{"formula": "AlMn₂RbO₆", "sg": "P3̄1m, #162", "xc": "r2SCAN+rVV10", "remark": "the magnetic order is undecided", "magnetic moment [μB/formula unit]": 6.0}
{"formula": "KErSe2", "sg": "R-3m", "xc": "r2SCAN+rVV10", "remark": "4f moments left out", "magnetic moment [μB/formula unit]": 0.00}
{"formula": "Fe5B2", "sg": "C2/c", "xc": "r²SCAN", "magnetic moment [μB/formula unit]": 11.59}
{"formula": "AgOs₂B₃", "sg": "P3̄m1, #164", "xc": "r2SCAN+rVV10", "magnetic moment [μB/formula unit]": 0.00}
{"formula": "Be₄As₂Te", "sg": "I4̄m2, #119", "xc": "r2SCAN+rVV10", "magnetic moment [μB/formula unit]": 0.00}
{"formula": "Cs2NiCl6", "sg": "Fm-3m", "xc": "r2SCAN+rVV10", "magnetic moment [μB/formula unit]": 0.00}
{"formula": "Cu₂SiTe₃", "sg": "C222, #21", "xc": "r²SCAN", "magnetic moment [μB/formula unit]": 0.00}
{"formula": "Co₇MgO₈", "sg": "Cm, #8", "xc": "PBE+U", "remark": "another spin order may be lower", "magnetic moment [μB/formula unit]": 2.99}
{"formula": "Co₂FeSi₆", "sg": "Immm, #71", "xc": "r²SCAN", "remark": "the magnetic order is undecided", "magnetic moment [μB/formula unit]": 0.00}
{"formula": "CoHf₂P", "sg": "P2₁/m, #11", "xc": "r²SCAN", "magnetic moment [μB/formula unit]": 0.00}
{"formula": "InTl₂NaSe₄", "sg": "I422, #97", "xc": "r²SCAN", "magnetic moment [μB/formula unit]": 0.00}
{"formula": "FeO3", "sg": "Im-3", "xc": "r²SCAN", "magnetic moment [μB/formula unit]": 0.00}
{"formula": "perovskite CaCsH₃", "xc": "r²SCAN", "magnetic moment [μB/formula unit]": 0.00}
{"formula": "WSnTiO₆", "sg": "P2₁/c, #14", "xc": "r²SCAN", "magnetic moment [μB/formula unit]": 0.00}
{"formula": "Ta₄Co₂O₁₃", "sg": "C2/m, #12", "xc": "r2SCAN+U", "magnetic moment [μB/formula unit]": 0.00}
{"formula": "Bi₂Sr₄O", "sg": "I4/mmm, #139", "xc": "r2SCAN+rVV10", "magnetic moment [μB/formula unit]": 0.00}
{"formula": "MnHfF6", "sg": "R-3", "xc": "MVS", "remark": "other calculations of this phase find no net moment", "magnetic moment [μB/formula unit]": 5.00}
{"formula": "Aurivillius-phase Ta₂Bi₂CaO₉", "sg": "Cmc2₁, #36", "xc": "HSEsol", "magnetic moment [μB/formula unit]": 0.00}
{"formula": "V2Cu3Pd3", "sg": "Fmmm", "xc": "WC", "remark": "another spin order may be lower", "magnetic moment [μB/formula unit]": 5.28}
{"formula": "Bi₂LuO₄Cl", "sg": "P4/mmm, #123", "xc": "r2SCAN+D4", "magnetic moment [μB/formula unit]": 0.00}
{"formula": "Hg₂CuTm₅", "sg": "I4/mcm, #140", "xc": "r²SCAN", "remark": "4f moments left out", "magnetic moment [μB/formula unit]": 1.41}
{"formula": "Pt₃Co₃MoTi", "sg": "P4̄m2, #115", "xc": "vdW-DF2", "remark": "another spin order may be lower", "magnetic moment [μB/formula unit]": 2.87}
{"formula": "TmNa₃Si₂O₇", "sg": "P6₃, #173", "xc": "r²SCAN", "remark": "4f moments left out", "magnetic moment [μB/formula unit]": 0.00}
{"formula": "AgRhS2", "sg": "R3m", "xc": "r2SCAN+rVV10", "magnetic moment [μB/formula unit]": 0.00}